Simulation summary

Calculations on CaCuAsO4 in Imma, no. 74 with r2SCAN with spin–orbit coupling yield a Seebeck tensor component Saa at 900 K without doping of 90 μV/K, a Seebeck tensor component Sbb at 900 K without doping of -856 μV/K and an undoped c-axis Seebeck coefficient at 900 K of -952 μV/K.